| compound | symmetry | theory | result |
|---|---|---|---|
| tantalum titanium tungsten carbide Ta$_{2}$TiWC$_{3}$ | R3m, no. 160 | PBEsol+DMFT | electronic heat capacity coefficient γ 9.058 mJ/(mol K²) |
| half-Heusler BiCuMg | - | DFT-r2SCAN | energy above hull 29 meV/atom; cohesive energy 2.78 eV/atom; states at Fermi level 0.15 per eV per atom; unenhanced Sommerfeld coefficient 1.05 mJ/(mol K²); density 7.66 g/cm³; formation energy with spin-orbit coupling -0.120 eV/atom |